Simulation summary

r²SCAN predicts that Cs2LiAgBr4 (P-4m2) has a magnetic moment of 0.00 μB/formula unit. r²SCAN+D4 predicts that Hg5Al2I2Br6 (P-1) has a total spin moment of 0.00 μB/formula unit. r²SCAN gives Ta2FeNiGe2 (I-42d) a net magnetic moment of 0.00 μB per formula unit. r²SCAN gives Pd2Be3B (P6_3/mmc) a total magnetic moment of 0.00 μB/formula unit. r²SCAN gives Ni5GeP (P4/mmm) a net moment per formula unit of 0.00 μB. r²SCAN+rVV10 predicts that Sc4C2PI (P6_3/mmc) has a total magnetic moment of 0.00 μB/formula unit. PBE gives LiSr2Mg2N3 (P6_3/mmc) a net magnetic moment of 0.00 μB per formula unit. r²SCAN gives Nb7Pd4Pt12Au4 (C2/m) a total magnetic moment of 0.00 μB/formula unit.